DFT (r2SCAN) gives hafnium titanium molybdenum nitride (Hf2TiMoN2) (Amm2) a unit cell volume of 164.6 Å³, a number of atoms in the cell of 12 and a volume per atom of 13.72 Å³. r²SCAN+rVV10 predicts that indium gallium selenide (InGaSe3) (P61) has a unit cell volume of 796.2 Å³, a number of formula units Z of 6 and a volume per atom of 26.54 Å³. r²SCAN+D4 gives Cu2CoSnS4 (copper cobalt tin sulfide) (I-42m) a unit-cell volume (Z = 2) of 305.8 Å³. DFT-PBEsol gives TiSi5C6 (P3m1) a conventional cell volume (Z = 1) of 129.0 Å³. DFT (r2SCAN) gives ScAlGa2O6 (R3) a unit cell volume (hexagonal axes, 30 atoms) of 298.8 Å³. PW91 gives PbGeSe2 (P4/mmm) a unit cell volume (4 atoms) of 107.0 Å³. DFT (r2SCAN) gives CrMn2Pt (Fm-3m) (remark: doubtful: the run may have ended in a false, metastable or unconverged electronic or spin state) a volume of the conventional unit cell of 245.0 Å³ and a number of formula units Z of 4. DFT-PBEsol gives strontium aluminum vanadium oxide (Sr2AlVO6) (Fm-3m) a unit cell volume of 435.1 Å³, a number of formula units Z of 4 and a volume per atom of 10.88 Å³. DFT (r2SCAN) predicts that samarium manganese antimonide (SmMnSb2) (P4/nmm) has a cell volume of 200.2 Å³ and a number of formula units Z of 2. DFT-PBE predicts that the La-Y-Pd compound La3Y4Pd3 (P63mc) has a volume of the unit cell of 578.6 Å³, a number of formula units Z of 2 and a volume per atom of 28.93 Å³. DFT (r2SCAN) predicts that Ni5Pt6Ga (Immm) has a unit-cell volume (24 atoms) of 320.2 Å³. vdW-DF2 gives the Hf-Zr compound HfZr2 (I4/mmm) a cell volume (6 atoms) of 144.9 Å³. r²SCAN+rVV10 gives AlVO3 (R-3) a volume of the conventional unit cell (hexagonal axes) of 275.1 Å³ and a number of formula units Z of 6. PET-MAD-S 1.6 (machine-learned potential) gives the Sr-Ga-Bi compound Sr4GaBi (C2/c) a unit cell volume (Z = 4) of 975.2 Å³ and a volume per atom of 40.63 Å³. DFT-PBE predicts that Ba2GdNbO6 (I4/m) has a unit cell volume (Z = 2) of 312.4 Å³. DFT (LDA) predicts that calcium magnesium sulfide (CaMgS2) (P4/mmm) has a cell volume V (4 atoms) of 78.41 Å³. DFT-PBEsol predicts that MgCd5S4Se2 (Cm) has a conventional cell volume (24 atoms) of 610.8 Å³. DFT (r2SCAN) gives yttrium zinc germanide (YZnGe) (P63/mmc) a unit cell volume (12 atoms) of 241.4 Å³ and a volume per atom of 20.12 Å³. DFT (r2SCAN) predicts that zirconium molybdenum fluoride (ZrMoF6) (I4/mmm) has a conventional cell volume of 321.1 Å³ and a number of atoms in the cell of 16. DFT-PBE gives TaCoAl10 (R-3) a unit-cell volume (hexagonal axes) of 557.0 Å³ and a number of formula units Z of 3. PET-OMAD-S (machine-learned potential) predicts that NiS (nickel(II) sulfide) (P42/mmc) has a volume of the unit cell of 60.45 Å³, a number of formula units Z of 2 and a volume per atom of 15.11 Å³. DFT-PBEsol predicts that cesium yttrium indium iodide (Cs2YInI6) (P4/mmm) has a cell volume (Z = 1) of 474.2 Å³. r²SCAN+rVV10 gives cesium thallium neptunium chloride (Cs3Tl2NpCl9) (P-3m1) a cell volume V (Z = 1) of 568.8 Å³ and a volume per atom of 37.92 Å³. SevenNet-l3i5+D3(BJ) (machine-learned potential) predicts that C24H15F6O8PSe8 (P-1) has a unit-cell volume (Z = 1) of 760.4 Å³.